Task: estimate the PBEsol result for orthorhombic NaSrBa₂ in Pmmm (in the unit cell of Ba₂SrCa).
Answer: resistivity ρ at 300 K 51 uOhm cm

Q: What does PBEsol+SOC give for La2Au6Si3 in P-62m?
A: The resistivity ρ at 300 K is 62 uOhm cm.

Task: estimate the r2SCAN result for rhombohedral AgPt₃Ca₂ in R-3m (in the unit cell of Ca₂Pt₃Cu).
Answer: resistivity ρ at 300 K 20 uOhm cm

Task: estimate the PBEsol+SOC result for SrPtGe in P213.
Answer: resistivity ρ at 300 K 34 uOhm cm

Q: What does PBEsol give for cubic GaIrFe₂ in F-43m?
A: The resistivity ρ at 300 K is 9 uOhm cm.

Q: What does r2SCAN give for HfRhIrZn in F-43m?
A: The resistivity ρ at 300 K is 10 uOhm cm.

Task: estimate the r2SCAN result for tetragonal NbTaSi₂As₂ in P4mm.
Answer: resistivity ρ at 300 K 48 uOhm cm

Task: estimate the PBEsol+SOC result for SnTaS2 in P63/mmc.
Answer: resistivity ρ at 300 K 29 uOhm cm

Q: What does r2SCAN give for rhombohedral Al₃ZnPd₄ in R3?
A: The resistivity ρ at 300 K is 14 uOhm cm.

Q: What does PBEsol give for cubic RhCoMnGe in F-43m?
A: The resistivity ρ at 300 K is 16 uOhm cm.

Q: What does r2SCAN give for NiAs-type PtSn in P63/mmc?
A: The resistivity ρ at 300 K is 8 uOhm cm.

Task: estimate the r2SCAN result for face-centered cubic metallic silver.
Answer: resistivity ρ at 300 K 2 uOhm cm
In experiments on it, the resistivity is 1.62 μΩ cm (300 K, conductivity).

Q: What does r2SCAN give for orthorhombic GaZnScSi in Pmmm?
A: The resistivity ρ at 300 K is 15 uOhm cm.

Task: estimate the r2SCAN result for hexagonal GaW₄GeC₂ in P-6m2 (in the unit cell of V₄GaGeC₂).
Answer: resistivity ρ at 300 K 32 uOhm cm